DFT results

At the r²SCAN+rVV10 level, ordered Ga0.2Al0.8N [No. 186] shows a net spin moment of 0.00 Bohr magnetons per atom.
According to r²SCAN+rVV10, AgScSe2 [P212121] has a net spin moment of 0.00 Bohr magnetons per atom.
According to LDA, Mn1 Te1 [No. 129] (on the lattice of CoTe) has a net spin moment of 0.77 Bohr magnetons per atom.
According to r²SCAN+U+rVV10, Cs1 I4 Ni1 Tl1 [No. 11] has a net spin moment of 0.00 Bohr magnetons per atom.
At the r²SCAN+rVV10 level, CsAgMnTe2 [Cmme] shows a net spin moment of 0.00 Bohr magnetons per atom.
According to r²SCAN, Cd2 Ga2 O5 [No. 160] has a net spin moment of 0.00 Bohr magnetons per atom.
At the MGGAC level, YFeCd5 [P4/mmm] (remark: not the ground state) shows a net spin moment of 0.00 Bohr magnetons per atom.
At the r²SCAN+rVV10 level, Fe1 Nb1 O6 Pb2 [No. 123] shows a net spin moment of 0.48 Bohr magnetons per atom.
At the rSCAN level, Mn3 Mo1 Se4 [No. 215] (remark: doubtful) shows a net spin moment of 1.38 Bohr magnetons per atom.
According to r²SCAN, As4 Ti5 [No. 193] has a net spin moment of 0.00 Bohr magnetons per atom.
At the r²SCAN level, Co1 Ga3 Mg2 [No. 194] shows a net spin moment of 0.07 Bohr magnetons per atom.
According to r²SCAN+rVV10, Pu3 S8 Ti1 Tl3 [No. 166] has a net spin moment of 0.00 Bohr magnetons per atom.
At the r²SCAN+U level, Sr4FePtO8 [Cmmm] shows a net spin moment of 0.35 Bohr magnetons per atom.
At the r²SCAN level, CsSr(CO3)2 [C2/c] shows a net spin moment of 0.10 Bohr magnetons per atom.
According to r²SCAN+D3(BJ), ordered VPtS3Te0.5Se0.5 [No. 1] has a net spin moment of 0.17 Bohr magnetons per atom.
At the r²SCAN level, Ag1 Ru5 Sc6 [No. 71] shows a net spin moment of 0.00 Bohr magnetons per atom.